Q: What does r²SCAN with spin–orbit coupling give for BaMoON₂ [C222₁, No. 20] (remark: The undoped crystal's own electrons and holes change the coefficient by 10 μV/K or more up to 10¹⁸ per cm³ at 900 K, and the second set's often at heavier doping and lower temperature too. Those values hang on the gap, and on giving electrons and holes the same relaxation time. r2SCAN usually makes a gap too narrow. HSE06 gives these bands a gap of 1.85 eV)?
A: The relaxation-time-normalized electrical conductivity of the undoped crystal parallel to the a axis at 600 K is 3.8e-05 ×10¹⁸ per Ω m s, the relaxation-time-normalized electrical conductivity of the undoped crystal parallel to the a axis at 900 K is 0.0038 ×10¹⁸ per Ω m s, the σb/τ (undoped, 600 K) is 0.00010 ×10¹⁸ per Ω m s, the σb/τ (undoped, 900 K) is 0.0096 ×10¹⁸ per Ω m s, the σcc/τ at zero doping and T = 600 K is 2.3e-05 ×10¹⁸ per Ω m s and the σcc/τ at zero doping and T = 900 K is 0.0022 ×10¹⁸ per Ω m s.

Q: What does r²SCAN+rVV10 give for Rb₂IrCl₆ [Fm3̄m, No. 225]?
A: The total spin mag. moment incl. SO coupling is 0.54 μB per formula unit.

Task: estimate the r²SCAN result for Y₂InSn [Amm2, No. 38].
Answer: Sn 5s PDOS per atom integrated over occupied states 1.3, EF-referenced center of mass of the occupied Sn 5s partial DOS -7.57 eV, Sn 5p PDOS per atom integrated over occupied states 3.0 and EF-referenced center of mass of the occupied Sn 5p partial DOS -2.31 eV

Q: What does r²SCAN give for BaMgPdAu [R3m]?
A: The N(EF) including spin-orbit coupling is 0.30 per eV per atom.

Q: What does r²SCAN with HSE06 band edges give for Li on Mg's site in brannerite-type MgV2O6 [C2/m] (in the growth that favours it most)?
A: The defect formation energy at the valence band maximum (q = +2) is -0.65 eV and the defect formation energy at the valence band maximum (q = -1) is 2.94 eV.

Q: What does r²SCAN+rVV10 give for a neutral Mg vacancy in Cu2MgSiTe4 [I-42m] (Mg-rich)?
A: The formation energy before relaxation is 2.68 eV and the change in total magnetic moment is 0.0 μ_B.

Task: estimate the SevenNet-0 (machine-learned potential) result for MgCdZn₂S₄ [P4̄2m, No. 111].
Answer: ΔEf -0.90 eV/atom

Q: What does PET-MAD-S 1.6 (machine-learned potential) give for CdPbSnSe₃ [P3m1, No. 156]?
A: The wavenumber of the lowest-lying optical phonon at the Brillouin zone centre (negative if imaginary) is 45.99 1/cm.

Task: estimate the HSE06 result for SrV₄O₁₀ [Cm, No. 8].
Answer: size of the largest magnetic moment inside any vanadium atomic sphere 0.67 μ_B and size of the largest magnetic moment inside any oxygen atomic sphere 0.15 μ_B

Q: What does r²SCAN give for YCu₂Ga₅ [Immm, No. 71]?
A: The plasma frequency is 5.25 eV, the RMS Fermi velocity is 8.66 ×10⁵ m/s, the product of electrical resistivity ρ and carrier mean free path λ is 16.2 ×10⁻¹⁶ Ω m², the smallest intraband plasma frequency is 4.40 eV, the max. plasma freq. is 6.02 eV and the ρλ along the most favorable axis is 12.8 ×10⁻¹⁶ Ω m².

Q: What does HSE06 give for Pd₃In [Pm3̄m, No. 221] (+2% uniaxial strain along [001], other dimensions held)?
A: The wavenumber of the lowest-lying optical phonon at the Brillouin zone centre (negative if imaginary) is 108.6 1/cm.

Task: estimate the r²SCAN+rVV10 result for HfTe₂(0001) [P3̄m1] grown on PbS(110) [Fm3̄m] (remark: this method failed a lab check: work of separation).
Answer: work of separation (WoS) 0.32 J/m²